First-principles data

[r2SCAN meta-GGA] Rh4In3Ga [P4/mmm]: average QTAIM atomic volume of Rh = 17.5 Å^3, average QTAIM atomic volume of In = 14.8 Å^3, average QTAIM atomic volume of Ga = 11.2 Å^3
[r2SCAN meta-GGA] Zn3Cu4Mn [R-3m, rhombohedral]: average QTAIM atomic volume of Mn = 11.6 Å^3, average QTAIM atomic volume of Cu = 13.1 Å^3, average QTAIM atomic volume of Zn = 12.4 Å^3
[r2SCAN+rVV10] NpSr2Rb3Se6 [C2/m, monoclinic]: average QTAIM atomic volume of Rb = 29.2 Å^3, average QTAIM atomic volume of Sr = 19.7 Å^3, average QTAIM atomic volume of Np = 19.9 Å^3, average QTAIM atomic volume of Se = 41.0 Å^3
[r2SCAN meta-GGA] Ruddlesden-Popper Al2Gd2SrO7: average QTAIM atomic volume of Sr = 14.7 Å^3, average QTAIM atomic volume of Gd = 14.0 Å^3, average QTAIM atomic volume of Al = 3.1 Å^3, average QTAIM atomic volume of O = 12.4 Å^3
[r2SCAN meta-GGA] PtInSb [F-43m]: average QTAIM atomic volume of Pt = 24.1 Å^3, average QTAIM atomic volume of In = 19.1 Å^3, average QTAIM atomic volume of Sb = 24.7 Å^3
[r2SCAN meta-GGA] ZnNi2Ca8 [Cm, monoclinic]: average QTAIM atomic volume of Ca = 20.5 Å^3, average QTAIM atomic volume of Ni = 56.4 Å^3, average QTAIM atomic volume of Zn = 58.8 Å^3
[r2SCAN meta-GGA] Mg3AuAl3Ge2 [P-62m]: average QTAIM atomic volume of Mg = 6.4 Å^3, average QTAIM atomic volume of Au = 39.3 Å^3, average QTAIM atomic volume of Al = 9.7 Å^3, average QTAIM atomic volume of Ge = 36.8 Å^3
[r2SCAN meta-GGA] Ni5LaGe3 [Cmcm, orthorhombic]: average QTAIM atomic volume of La = 21.5 Å^3, average QTAIM atomic volume of Ni = 12.9 Å^3, average QTAIM atomic volume of Ge = 15.9 Å^3
[r2SCAN+rVV10] Au2La6PN [P21/c, monoclinic]: average QTAIM atomic volume of La = 26.2 Å^3, average QTAIM atomic volume of Au = 39.0 Å^3, average QTAIM atomic volume of P = 29.3 Å^3, average QTAIM atomic volume of N = 16.0 Å^3
[r2SCAN meta-GGA] RhSi64 [P-43m, cubic]: average QTAIM atomic volume of Rh = 17.8 Å^3, average QTAIM atomic volume of Si = 19.9 Å^3
[r2SCAN+rVV10] Sn2YSe4 [Cmcm, orthorhombic]: average QTAIM atomic volume of Y = 16.2 Å^3, average QTAIM atomic volume of Sn = 20.9 Å^3, average QTAIM atomic volume of Se = 31.4 Å^3
[r2SCAN meta-GGA] GaRuZr [P-62m, hexagonal]: average QTAIM atomic volume of Zr = 13.7 Å^3, average QTAIM atomic volume of Ru = 21.0 Å^3, average QTAIM atomic volume of Ga = 15.7 Å^3